Simulation summary

crystal; symmetry; functional; energy above hull [meV/atom]; cohesive energy [eV/atom]; states at Fermi level [per eV per atom]; unenhanced Sommerfeld coefficient [mJ/(mol K²)]; density [g/cm³]
RuEuGe; P4/nmm; r2SCAN; 0.0; 4.74; 0.62; 4.35; 8.40